Q: What does r2SCAN give for MoPd$_{14}$Cu (P4/mmm)?
A: The absorption of a small sphere in water (400 to 700 nm) is 13 μm²/μm³ and the absorption of a small sphere in water (700 to 1350 nm) is 2.3 μm²/μm³.

Q: What does r2SCAN give for CaAsN (P2$_{1}$/m)?
A: The absorption of a small sphere in water (400 to 700 nm) is 19 μm²/μm³ and the absorption of a small sphere in water (700 to 1350 nm) is 3.2 μm²/μm³.

Task: estimate the r2SCAN result for MgPt$_{5}$Au$_{2}$ (I4/mmm).
Answer: absorption of a small sphere in water (400 to 700 nm) 13 μm²/μm³ and absorption of a small sphere in water (700 to 1350 nm) 2.9 μm²/μm³

Task: estimate the r2SCAN result for Zn5Ga4Al2 (C2/m).
Answer: absorption of a small sphere in water (400 to 700 nm) 4.7 μm²/μm³ and absorption of a small sphere in water (700 to 1350 nm) 1.4 μm²/μm³

Q: What does r2SCAN give for ScRhBi (F-43m)?
A: The absorption of a small sphere in water (400 to 700 nm) is 8.8 μm²/μm³ and the absorption of a small sphere in water (700 to 1350 nm) is 12 μm²/μm³.

Task: estimate the r2SCAN result for ScIrIn$_{2}$ (Cmcm).
Answer: absorption of a small sphere in water (400 to 700 nm) 12 μm²/μm³ and absorption of a small sphere in water (700 to 1350 nm) 6.1 μm²/μm³

Q: What does r²SCAN+rVV10 give for BaCuSb$_{2}$ (Cmcm)?
A: The absorption of a small sphere in water (400 to 700 nm) is 17 μm²/μm³ and the absorption of a small sphere in water (700 to 1350 nm) is 7.7 μm²/μm³.

Task: estimate the r2SCAN result for Ca$_{3}$Ni$_{6}$Sn$_{5}$ (Immm).
Answer: absorption of a small sphere in water (400 to 700 nm) 21 μm²/μm³ and absorption of a small sphere in water (700 to 1350 nm) 7.0 μm²/μm³

Q: What does r2SCAN give for In$_{4}$Ga$_{5}$ (I4/mmm)?
A: The absorption of a small sphere in water (400 to 700 nm) is 2.8 μm²/μm³ and the absorption of a small sphere in water (700 to 1350 nm) is 0.88 μm²/μm³.

Q: What does r2SCAN give for BaNi$_{4}$P$_{2}$ (R-3m)?
A: The absorption of a small sphere in water (400 to 700 nm) is 25 μm²/μm³ and the absorption of a small sphere in water (700 to 1350 nm) is 6.6 μm²/μm³.

Task: estimate the r2SCAN result for ZrBeCd (Cmcm).
Answer: absorption of a small sphere in water (400 to 700 nm) 12 μm²/μm³ and absorption of a small sphere in water (700 to 1350 nm) 3.5 μm²/μm³

Task: estimate the r2SCAN result for Sc2Pd3Au2 (C2/m).
Answer: absorption of a small sphere in water (400 to 700 nm) 13 μm²/μm³ and absorption of a small sphere in water (700 to 1350 nm) 6.4 μm²/μm³

Q: What does r2SCAN give for Pt$_{12}$ZnSn$_{3}$ (P4/mmm)?
A: The absorption of a small sphere in water (400 to 700 nm) is 10 μm²/μm³ and the absorption of a small sphere in water (700 to 1350 nm) is 2.3 μm²/μm³.

Task: estimate the r2SCAN result for Sc4Sb2O (I4/mmm).
Answer: absorption of a small sphere in water (400 to 700 nm) 15 μm²/μm³ and absorption of a small sphere in water (700 to 1350 nm) 10 μm²/μm³

Task: estimate the r2SCAN result for ScCuIn (P-62m).
Answer: absorption of a small sphere in water (400 to 700 nm) 17 μm²/μm³ and absorption of a small sphere in water (700 to 1350 nm) 4.6 μm²/μm³

Task: estimate the r2SCAN result for YTiRuSi$_{2}$ (I-4m2).
Answer: absorption of a small sphere in water (400 to 700 nm) 13 μm²/μm³ and absorption of a small sphere in water (700 to 1350 nm) 4.4 μm²/μm³

Task: estimate the r2SCAN result for Ca2Ag3Zn (Cm).
Answer: absorption of a small sphere in water (400 to 700 nm) 28 μm²/μm³ and absorption of a small sphere in water (700 to 1350 nm) 4.8 μm²/μm³

Task: estimate the r2SCAN result for MgPd$_{8}$Cu$_{2}$ (C2/m).
Answer: absorption of a small sphere in water (400 to 700 nm) 18 μm²/μm³ and absorption of a small sphere in water (700 to 1350 nm) 3.7 μm²/μm³

Q: What does r2SCAN give for SrAu$_{4}$Sn$_{6}$ (I-42m)?
A: The absorption of a small sphere in water (400 to 700 nm) is 13 μm²/μm³ and the absorption of a small sphere in water (700 to 1350 nm) is 3.3 μm²/μm³.

Q: What does r2SCAN give for LaAu6Al3 (P1)?
A: The absorption of a small sphere in water (400 to 700 nm) is 17 μm²/μm³ and the absorption of a small sphere in water (700 to 1350 nm) is 4.1 μm²/μm³.

Task: estimate the r2SCAN result for ErV6Sn6 (P6/mmm).
Answer: absorption of a small sphere in water (400 to 700 nm) 14 μm²/μm³ and absorption of a small sphere in water (700 to 1350 nm) 5.6 μm²/μm³

Q: What does r²SCAN+rVV10 give for mitrofanovite Pt$_{3}$Te$_{4}$?
A: The absorption of a small sphere in water (400 to 700 nm) is 17 μm²/μm³ and the absorption of a small sphere in water (700 to 1350 nm) is 3.7 μm²/μm³.

Task: estimate the r2SCAN result for HfCoP (Pnma).
Answer: absorption of a small sphere in water (400 to 700 nm) 12 μm²/μm³ and absorption of a small sphere in water (700 to 1350 nm) 3.1 μm²/μm³

Task: estimate the r2SCAN result for HfZr8 (I4/mmm).
Answer: absorption of a small sphere in water (400 to 700 nm) 16 μm²/μm³ and absorption of a small sphere in water (700 to 1350 nm) 4.9 μm²/μm³

Q: What does r2SCAN give for Ca$_{7}$Sb$_{3}$N$_{2}$ (Cmmm)?
A: The absorption of a small sphere in water (400 to 700 nm) is 6.3 μm²/μm³ and the absorption of a small sphere in water (700 to 1350 nm) is 6.4 μm²/μm³.

Q: What does r2SCAN give for In3GaSn2 (Cmmm)?
A: The absorption of a small sphere in water (400 to 700 nm) is 5.7 μm²/μm³ and the absorption of a small sphere in water (700 to 1350 nm) is 1.9 μm²/μm³.

Task: estimate the r2SCAN result for Mg$_{6}$Ag$_{5}$Bi (Immm).
Answer: absorption of a small sphere in water (400 to 700 nm) 12 μm²/μm³ and absorption of a small sphere in water (700 to 1350 nm) 2.6 μm²/μm³

Task: estimate the r2SCAN result for CeMgGa (P-62m).
Answer: absorption of a small sphere in water (400 to 700 nm) 17 μm²/μm³ and absorption of a small sphere in water (700 to 1350 nm) 3.4 μm²/μm³

Task: estimate the r2SCAN result for Ti4MoC4N (R-3m).
Answer: absorption of a small sphere in water (400 to 700 nm) 11 μm²/μm³ and absorption of a small sphere in water (700 to 1350 nm) 9.4 μm²/μm³

Q: What does r2SCAN give for La$_{3}$Co$_{2}$ (R-3c)?
A: The absorption of a small sphere in water (400 to 700 nm) is 13 μm²/μm³ and the absorption of a small sphere in water (700 to 1350 nm) is 4.2 μm²/μm³.

Task: estimate the r2SCAN result for Nb$_{4}$Al$_{2}$CN (P-3m1).
Answer: absorption of a small sphere in water (400 to 700 nm) 11 μm²/μm³ and absorption of a small sphere in water (700 to 1350 nm) 4.4 μm²/μm³

Q: What does r2SCAN give for V$_{2}$PtC (R-3m)?
A: The absorption of a small sphere in water (400 to 700 nm) is 12 μm²/μm³ and the absorption of a small sphere in water (700 to 1350 nm) is 4.1 μm²/μm³.